## Ba2Fe2Rh2SbAs3 (space group #5)
r2SCAN+rVV10 results
cell volume: 424.7 Å³
number of formula units Z: 2
volume per atom: 21.23 Å³